Computed values

Th2BaN3 (P-3m1) was studied in r2SCAN, where its cell volume V (Z = 1) equals 114.6 Å³.
Sc2AuCuGe2 (P3m1) was studied in PET-OMAD-S (machine-learned potential), where its volume of the conventional unit cell equals 102.4 Å³ and its number of formula units Z equals 1.